Computed values

PET-OMat-S (machine-learned potential) run on LaLuO3 [P3m1, #156], at 3 GPa finished: volume = 14 Å³/atom